Simulation summary

compound	space group	case	method	remark	result
trigonal barium aluminum titanium oxide BaAl2Ti2O8	P-3, trigonal	at 300 kelvin	r2SCAN meta-GGA	-	a-axis lattice thermal conductivity of a single 100 nm grain 3.6 W m⁻¹ K⁻¹; κ_L ∥ b (within one 100 nm grain) 3.6 W m⁻¹ K⁻¹; κ_L along c in a single 100 nm grain 1.8 W m⁻¹ K⁻¹
trigonal CaI2 (0001)/rhombohedral KNdTe2 (0001) stack	-	-	r2SCAN+rVV10 with HSE06 band edges	4f levels left out	valence band offset (CaI2 relative to KNdTe2) -4.10 eV; conduction band offset (CaI2 relative to KNdTe2) -1.41 eV
amorphous 39.9Al2O3-60.1SiO2 (mol%)	-	-	r2SCAN+rVV10	a learned potential made the glass	average Born dynamical charge of aluminum 2.74 e; average Born dynamical charge of oxygen -1.70 e; average Born dynamical charge of silicon 3.18 e
tetragonal Ni-Zn compound Ni4Zn	I4/m, tetragonal	-	r2SCAN meta-GGA	-	ε″ (interband, 0.5 eV) 68; ε″ (interband, 0.75 eV) 58; ε″ (interband, 1 eV) 46; ε″ (interband, 1.25 eV) 39; ε″ (interband, 1.5 eV) 27; ε″ (interband, 2 eV) 19
tetragonal Pu-Pd compound PuPd8	I4/mmm, tetragonal	-	r2SCAN meta-GGA	-	G-modulus 44 GPa; E-modulus 120 GPa
orthorhombic zirconium gallium telluride Zr2GaTe	Cmcm, orthorhombic	-	r2SCAN+rVV10	-	formation enthalpy -0.93 eV atom⁻¹
monoclinic Cs2CeP2S7	C2, monoclinic	-	r2SCAN+rVV10	-	Cs 5p orbital occupancy per atom 6.0; VBM-referenced center of mass of the occupied Cs 5p partial DOS -8.56 eV; Ce 5d orbital occupancy per atom 1.7; Ce 4f orbital occupancy per atom 1.2; VBM-referenced center of mass of the occupied Ce 4f partial DOS -0.23 eV; P 3p orbital occupancy per atom 2.8
Ti5Fe7	P-3m1	-	r2SCAN meta-GGA	-	saturation magnetization 0.73 T; spin polarization at the Fermi level 7 %
vanadium sulfide VS2	-	isolated sheet, fixed TaS2 cell	DFT (PBEsol)	-	magnetic moment per atom 0.29 μB per atom
orthorhombic La2GeSi2	Cmcm, orthorhombic	-	r2SCAN, for the best-conducting or the mean polarisation	above a zero of ε1 at 2.42 eV that is too damped to count	lowest plasmon resonance energy (max-conductivity or avg. polarization) 13.62 eV
monoclinic sodium iron ruthenium oxide Na2FeRuO6	P2_1/c, monoclinic	-	HSE06 hybrid DFT	-	calculated E_g (one spin channel) 1.20 eV
monoclinic LaAsO3	P2_1/m, monoclinic	-	r2SCAN shifted to the HSE06 gap	-	refractive index at 9° from [001] at a wavelength of 589 nm 2.12; RI at 589 nm (along b) 2.15; principal refractive index at 589 nm (axis close to the bc-plane normal) 2.17
cubic vanadium phosphide V3P	Pm-3n, cubic	neutral Va_V, 32-atom supercell	r2SCAN-L	doubtful: the average over energy may be far from the value at the Fermi level itself, and can even change the other way	average DOS within approximately ±0.4 eV of the Fermi level 0.735 states/eV per atom
hexagonal Pt-Zn compound PtZn3	P6_3/mmc, hexagonal	-	r2SCAN+SOC	-	average volume per atom 14.0 A^3/atom
Ni3In2Bi5	P-1	-	r2SCAN+rVV10	-	ρ 9.23 g/cm³; energy relative to the most stable decomposition products 32 meV per atom; cohesive energy (E_coh) 3.33 eV atom⁻¹; total DOS at the Fermi energy 0.28 per eV per atom
tetragonal Ca-Zn compound Ca4Zn	I4/mmm, tetragonal	-	r2SCAN meta-GGA	-	real permittivity ε′ at 633 nm -9.2; ε_2 at 633 nm 4.5
PKU-5 (Al4B6O15)	-	Be on B's site, site 9b at 0.18 0.04 0.31, in the growth that favours it most	r2SCAN with HSE06 band edges	further charges may be stable	formation energy in the 0 charge state with the Fermi level at the valence band maximum 1.80 eV; formation energy in the -1 charge state with the Fermi level at the valence band maximum 4.27 eV
triclinic C14H15O22S4Sc3	P-1, triclinic	-	r2SCAN+rVV10	-	incompressibility 31 GPa
monoclinic Rh-Ni-Cu compound RhNi5Cu6 (001) surface	P2/m, monoclinic	film 18.4 angstroms in thickness	HSE06 hybrid DFT	-	calculated bandgap energy 0.00 eV
triclinic C13H12N2O2	P-1, triclinic	-	r2SCAN+D4	-	calculated minimum vertical band gap 2.610 eV
monoclinic lanthanum yttrium iridium germanide LaYIrGe2	C2/m, monoclinic	-	r2SCAN meta-GGA	-	electronic density of states at the Fermi level N(E_F) 0.51 per eV per atom
hexagonal Ni-Ir compound Ni11Ir	P-62m, hexagonal	-	r2SCAN meta-GGA	-	magnetic moment per atom 0.74 μB per atom
orthorhombic Sc2FeRu2Rh3B2	Pbam, orthorhombic	-	r2SCAN meta-GGA	-	zz component of the Ru electric-field-gradient tensor in its principal axis system -4.46 ×10²¹ V/m²; EFG asymmetry parameter η at the Ru site 0.82; modulus of the ruthenium nuclear quadrupole coupling e²Qq/h 49.7 MHz; highest nuclear quadrupole resonance frequency of ruthenium 13.5 MHz; zz component of the B electric-field-gradient tensor in its principal axis system 0.38 ×10²¹ V/m²; EFG asymmetry parameter η at the B site 0.16
triclinic C6H4O2NCl	P-1, triclinic	-	r2SCAN+rVV10	-	average electron effective mass 2.40 mₑ